PtCu14Au (Amm2) was studied in r²SCAN, where its hull distance equals 41 meV/atom, its cohesive energy per atom equals 3.99 eV atom⁻¹, its density of states at the Fermi level equals 0.29 per eV per atom, its γ_band equals 10.7 mJ/(mol K²), its theoretical density equals 10.89 g/cm³ and its ΔHf (incl. SOC) equals -0.017 eV atom⁻¹.
ZrPd2 (I4/mmm) was studied in r2SCAN, quasi-harmonic to first order, at constant pressure, with the electrons' part, if any, where its Cp(300 K) from r2SCAN equals 75.0 J/(mol K).
Ba2CoB6O12 (R-3) was studied in r2SCAN+U, where its heat capacity at 50 K and constant volume equals 61 J/(mol K), its heat capacity at 100 K and constant volume equals 147 J/(mol K), its heat capacity at 200 K and constant volume equals 246 J/(mol K), its heat capacity at 298 K and constant volume equals 313 J/(mol K), its heat capacity at 600 K and constant volume equals 428 J/(mol K) and its heat capacity at 1000 K and constant volume equals 481 J/(mol K).
a-W-Mo (24 at.% Mo, balance W) was studied in r²SCAN (remark: a learned potential made the glass; some cells are partly ordered), where its density of states at the Fermi level equals 0.71 per eV per atom and its bare band specific-heat coefficient γb equals 2.0 ×10⁻⁴ k_B/K per atom.
Within r²SCAN, C1 Mg1 Mn3 (P4mm, no. 99) is found to have a hull distance of 6 meV/atom, a cohesive energy per atom of 3.86 eV atom⁻¹, a density of states at the Fermi level of 0.34 per eV per atom, a γ_band of 4.05 mJ/(mol K²) and a theoretical density of 4.99 g/cm³.
Within r2SCAN+rVV10, MnGa2TeSe3 (P1) is found to have a vibrational entropy at 50 K of 39.2 J/(mol K), a vibrational entropy at 100 K of 102.2 J/(mol K), a vibrational entropy at 200 K of 198.1 J/(mol K), a vibrational entropy at 298 K of 262.5 J/(mol K), a vibrational entropy at 600 K of 381.5 J/(mol K) and a vibrational entropy at 1000 K of 469.7 J/(mol K).
KLiSO4 (P31c) was studied in r²SCAN, where its heat capacity at 50 K and constant volume equals 33.6 J/(mol K), its heat capacity at 100 K and constant volume equals 62.3 J/(mol K), its heat capacity at 200 K and constant volume equals 95.9 J/(mol K), its heat capacity at 298 K and constant volume equals 118.3 J/(mol K), its heat capacity at 600 K and constant volume equals 151.9 J/(mol K) and its heat capacity at 1000 K and constant volume equals 165.2 J/(mol K).
Ba3 Pd8 Sr1 (R3m, no. 160) was studied in r²SCAN, where its hull distance equals 7 meV/atom, its cohesive energy per atom equals 4.04 eV atom⁻¹, its density of states at the Fermi level equals 0.28 per eV per atom, its γ_band equals 7.9 mJ/(mol K²) and its theoretical density equals 8.84 g/cm³.